First-principles data

| compound | space group | functional | result |
|---|---|---|---|
| MnInPuCl6 | #163 | r2SCAN+U+rVV10 | conduction-band density-of-states effective mass 24 mₑ; CB effective density of states at 300 K 2.9e+21 per cm³; energy of the next same-spin conduction band above the lowest conduction band 0.00 eV; density-of-states mass m_d* for holes 24 mₑ; hole effective density of states (Nv) at 300 K 2.9e+21 per cm³; energy separation to the next valence band of the same spin 0.00 eV |
| strontium zirconium trioxide | #148 | r2SCAN | conduction-band density-of-states effective mass 3.2 mₑ; CB effective density of states at 300 K 1.4e+20 per cm³; energy separation to the next conduction band 0.08 eV; effective mass of holes 3.9 mₑ; density-of-states mass m_d* for holes 12 mₑ; hole effective density of states (Nv) at 300 K 1e+21 per cm³ |
| lutetium molybdate | #15 | r2SCAN | conduction-band density-of-states effective mass 4.0 mₑ; CB effective density of states at 300 K 2e+20 per cm³; energy separation to the next conduction band 0.00 eV; effective mass of holes 5.2 mₑ; density-of-states mass m_d* for holes 7.0 mₑ; hole effective density of states (Nv) at 300 K 4.7e+20 per cm³ |
| NaPdPSe4 | I4/mcm | r2SCAN+rVV10 | conduction-band density-of-states effective mass 1.1 mₑ; CB effective density of states at 300 K 2.7e+19 per cm³; energy separation to the next conduction band 0.50 eV; effective mass of holes 1.1 mₑ; density-of-states mass m_d* for holes 1.1 mₑ; hole effective density of states (Nv) at 300 K 2.9e+19 per cm³ |
| Na3Ce2YSe6 | C2/m | r2SCAN+rVV10 | conduction-band density-of-states effective mass 3.0 mₑ; CB effective density of states at 300 K 1.3e+20 per cm³; energy of the next same-spin conduction band above the lowest conduction band 0.02 eV; density-of-states mass m_d* for holes 34 mₑ; hole effective density of states (Nv) at 300 K 5e+21 per cm³; energy separation to the next valence band of the same spin 1.53 eV |
| C9H11BO4 | #2 | r2SCAN+rVV10 | conduction-band density-of-states effective mass 5.5 mₑ; CB effective density of states at 300 K 3.2e+20 per cm³; energy separation to the next conduction band 0.00 eV; effective mass of holes 8.9 mₑ; density-of-states mass m_d* for holes 11 mₑ; hole effective density of states (Nv) at 300 K 9.4e+20 per cm³ |
| PtTiO4 | #109 | r2SCAN | conduction-band density-of-states effective mass 1.6 mₑ; CB effective density of states at 300 K 5.2e+19 per cm³; energy separation to the next conduction band 0.25 eV; effective mass of holes 1.6 mₑ; density-of-states mass m_d* for holes 2.4 mₑ; hole effective density of states (Nv) at 300 K 9.2e+19 per cm³ |
| C8H24N2O4S | #137 | r2SCAN+rVV10 | conduction-band density-of-states effective mass 0.97 mₑ; CB effective density of states at 300 K 2.4e+19 per cm³; energy separation to the next conduction band 0.38 eV; effective mass of holes 37 mₑ; density-of-states mass m_d* for holes 24 mₑ; hole effective density of states (Nv) at 300 K 3e+21 per cm³ |